When Sr3NpO6 (R-3) is calculated with r²SCAN+U, the magnetic moment is 0.0 Bohr magnetons per atom.
Experiment gives Cu3AsS4 (enargite, Pmn21) a thermal conductivity of 3.02 W/(m K). When Cu₃AsS₄ (I-42m) (at 300 K) is calculated with DFT (r2SCAN), the lattice contribution to the thermal conductivity parallel to a is 5.4 W m-1 K-1, the κ_lat (b axis) is 5.4 W m-1 K-1 and the phonon thermal conductivity parallel to c is 4.8 W m-1 K-1.
When Na4PrEr3S8 (R-3m) is calculated with DFT (r2SCAN), the m*_DOS (electrons) is 1.1 m_e, the CB effective density of states at 300 K is 3e+19 cm⁻³, the gap to the next-higher conduction band is 0.00 eV, the hole eff. mass is 1.1 m_e, the hole density-of-states effective mass is 2.1 m_e and the effective density of states for holes at T = 300 K is 7.7e+19 cm⁻³.
When C₁₀H₁₀ClN₃O₂S (P-1) is calculated with r²SCAN+rVV10, the hole effective mass at 10° from [111] is 3.4 m_e, the hole effective mass at 29° from the normal to the bc plane is 4.1 m_e and the hole effective mass at 17° from [1−11] is 13 m_e.
We ran DFT (r2SCAN) on a (112)-oriented surface of lanthanum orthoarsenate (LaAsO₄) (I4₁/a) (terminated by O over O, O and O, from the bulk band edges) and found that its VBM depth below vacuum is 7.5 eV.
When AlFe₄Sc (F-43m) is calculated with DFT (r2SCAN), the principal component of the electric field gradient at the scandium site is 0.00 ×10²¹ V/m², the principal component of the electric field gradient at the iron site is -7.98 ×10²¹ V/m², the EFG asymmetry parameter η at the Fe site is 0.00 and the principal component of the electric field gradient at the aluminum site is 0.00 ×10²¹ V/m².
We ran DFT (r2SCAN) on Zn₃Cu₆As₄S₁₂ (R3) and found that its temperature coefficient of the band gap at 300 K is -0.37 meV/K, its band gap ZPR is -84 meV, its Eg(300 K) − Eg(static lattice) is -151 meV, its thermal shift of the energy gap on going from 0 to 300 K is -67 meV and its directionally averaged high-frequency permittivity is 9.60.
When MgPbBaO₂Br₂ (Cm) is calculated with DFT (r2SCAN), the low-frequency dielectric constant is 13.
We ran ωB97X on IrNaRb₂F₆ (Fm-3m) and found that its mean atomic volume is 16 Å³/atom.
We ran r²SCAN+rVV10 on C₇H₈Cl₃N₄ORe (P-1) and found that its B/G is 2.45, its longitudinal sound velocity is 2.90 km/s, its transverse wave speed cT is 1.49 km/s, its average speed of sound is 1.67 km/s, its ΘD is 218 K and its lower limit of lattice thermal conductivity is 0.63 W m-1 K-1.
When VZr4S6Se4 (P3m1) is calculated with r²SCAN+rVV10, the DOS within ~0.4 eV of EF is 0.195 states/eV per atom, the spin polarization near EF is 67.76 % and the maximum site-projected spin moment is 1.523 μ_B.
When Ta4Mo (R-3m) is calculated with DFT-PBEsol, the ρ0λ within the basal plane is 5.883 10⁻¹⁶ Ω m², the (ρλ)_c is 7.037 10⁻¹⁶ Ω m², the Poisson's ratio (Hill) is 0.352, the longitudinal wave velocity of the polycrystalline aggregate is 4.467 km/s, the isotropic aggregate VS is 2.135 km/s and the elastic Debye temperature θD is 277.5 K.